Calculated properties

HSE06 predicts that Y8GeSe3S4 in R-3m has a computed E_gap of 0.00 eV. HSE06+SOC predicts that an AlAs/AlGaAs (Al content 75%) heterostructure on a (110) GaAs substrate has a conduction band discontinuity ΔEc (positive if higher in Al0.75Ga0.25As) of 0.134 eV, a valence band discontinuity ΔEv (positive if higher in AlAs) of -0.149 eV, a computed Eg(AlAs) of 1.97 eV and a computed Eg(Al0.75Ga0.25As) of 1.95 eV. r2SCAN+rVV10 gives KSr2LaSe4 in P2/m a Vzz(K) of -0.45 ×10²¹ V/m², an electric field gradient asymmetry η at the potassium nucleus of 0.46, an absolute value of the nuclear quadrupole coupling constant of potassium of 0.653 MHz, a highest ν_NQR(K) of 0.337 MHz, a Vzz(La) of -6.57 ×10²¹ V/m² and an electric field gradient asymmetry η at the lanthanum nucleus of 0.25. r2SCAN gives Ni2TeSe in Amm2 a ħω_p of 4.00 eV, a Fermi velocity vF (rms) of 4.65 ×10⁵ m/s, a resistivity–mean free path product (ρλ) of 15.0 ×10⁻¹⁶ Ω m², a minimum plasma energy ħω_p of 2.63 eV, a largest principal plasma frequency of 5.15 eV and a ρλ product along the best axis of 9.77 ×10⁻¹⁶ Ω m². SevenNet-l3i5 (machine-learned potential) gives the (001) surface of MnAu2Ag6 in C2/m (12.1 Å film) a surface energy σ of 0.78 J m-2. HSE06 predicts that N substituting for O in CaRh3O4 in Pm-3n (1 in 16) has a density of states within about 0.4 eV of the Fermi energy of 0.381 states/eV per atom. r2SCAN gives Rb2KAu3Bi2 in R-3m (at 2 GPa) (remark: doubtful) a low-frequency dielectric constant of 17.9. r2SCAN predicts that amorphous Ta56Au35Ti9 (remark: a learned potential made the glass; some cells are partly ordered) has a harmonic heat capacity at 500 K of 0.141 J g⁻¹ K⁻¹ and a harmonic heat capacity at 600 K of 0.142 J g⁻¹ K⁻¹. r2SCAN, of the electrons alone, at long wavelengths predicts that Ca3Ga4O9 in Cmm2 has a n_max − n_min of 0.002 and a refractive index of 1.813. TM predicts that MgZrO3 in R-3c has a volume per atom of 12.1 A^3/atom. r2SCAN predicts that Hf2Pd9Au in P4/mmm (remark: metallic, and in good metals electrons carry most of the heat) has a Pugh ratio (K/G) of 2.54, a compressional wave velocity of 4.57 km/s, a transverse sound velocity of 2.32 km/s, a mean sound speed of 2.60 km/s, a Debye temperature TD of 309 K and a minimum lattice thermal conductivity κ_min of 0.82 W/mK. r2SCAN predicts that ordered Mg0.5Zn0.5Al2 in Pmmm has a ħω_p of 9.69 eV, a Fermi velocity vF (rms) of 12.8 ×10⁵ m/s, a resistivity–mean free path product (ρλ) of 7.04 ×10⁻¹⁶ Ω m², a minimum plasma energy ħω_p of 8.96 eV, a largest principal plasma frequency of 10.27 eV and a ρλ product along the best axis of 6.39 ×10⁻¹⁶ Ω m². r2SCAN+U predicts that CaFe3Ti4O12 in Im-3 has a bulk modulus K of 217 GPa. r2SCAN gives Ca2LaCu4Si4 in Immm an absorption cross section per unit volume of a small sphere in water from 400 to 700 nm of 21 μm²/μm³ and an absorption cross section per unit volume of a small sphere in water from 700 to 1350 nm of 7.8 μm²/μm³. r2SCAN+rVV10 predicts that CdGaCl3 in Pnma has a Cl 3p-band center vs. VBM (occupied states) of -2.82 eV. HSE06 predicts that ordered Hg0.5Zn0.5Se(110) in I-42d (10.4 Å film) has a computed minimum direct energy gap of 1.755 eV.